compound; symmetry; theory; result
CoCr2Se4; C2/m; r2SCAN; "average second-order on-site IFC of Co atoms 62 N/m; average second-order on-site IFC of Cr atoms 156 N/m; average second-order on-site IFC of Se atoms 132 N/m"
RbLi2Ga2(BO3)3; P2/c; r2SCAN; "average second-order on-site IFC of Rb atoms 32 N/m; average second-order on-site IFC of Li atoms 93 N/m; average second-order on-site IFC of Ga atoms 389 N/m; average second-order on-site IFC of B atoms 627 N/m; average second-order on-site IFC of O atoms 352 N/m"
Ba3Ga2Al3; P63/mmc; r2SCAN; "average second-order on-site IFC of Ba atoms 53 N/m; average second-order on-site IFC of Ga atoms 66 N/m; average second-order on-site IFC of Al atoms 69 N/m"
Ho2Zn(SO4)2(TeO3)2; P-1; r2SCAN; "average second-order on-site IFC of Ho atoms 212 N/m; average second-order on-site IFC of Zn atoms 152 N/m; average second-order on-site IFC of Te atoms 493 N/m; average second-order on-site IFC of S atoms 1237 N/m; average second-order on-site IFC of O atoms 305 N/m"
La4Ce3YN8; R-3m; r2SCAN; "average second-order on-site IFC of La atoms 138 N/m; average second-order on-site IFC of Ce atoms 170 N/m; average second-order on-site IFC of Y atoms 151 N/m; average second-order on-site IFC of N atoms 69 N/m"
IrSiSe; P21/c; r2SCAN; "average second-order on-site IFC of Ir atoms 317 N/m; average second-order on-site IFC of Si atoms 236 N/m; average second-order on-site IFC of Se atoms 189 N/m"
Nd2SiO5; P21/c; r2SCAN; "average second-order on-site IFC of Nd atoms 217 N/m; average second-order on-site IFC of Si atoms 740 N/m; average second-order on-site IFC of O atoms 249 N/m"
SmAuSn; P63mc; r2SCAN; "average second-order on-site IFC of Sm atoms 108 N/m; average second-order on-site IFC of Au atoms 79 N/m; average second-order on-site IFC of Sn atoms 122 N/m"